{"formula": "Rb2CrF5 (rubidium chromium fluoride)", "sg": "Pnma", "xc": "r2SCAN+U", "critical temperature for antiferromagnetic order [K]": 4.2, "mean-field ordering temperature [K]": 32, "Curie–Weiss θ [K]": -32, "energy width of the spin-wave spectrum [meV]": 5.5, "maximum magnon velocity [km s⁻¹]": 2.4, "smallest spin wave velocity [km s⁻¹]": 0.40}
{"formula": "Mn3PS8", "sg": "R-3m", "xc": "r2SCAN+rVV10", "remark": "Some of its fitted couplings may be false, so none of these values can be relied on", "critical temperature for antiferromagnetic order [K]": 278, "mean-field ordering temperature [K]": 465, "Curie–Weiss θ [K]": 442, "energy width of the spin-wave spectrum [meV]": 155, "maximum magnon velocity [km s⁻¹]": 6.4, "smallest spin wave velocity [km s⁻¹]": 1.9}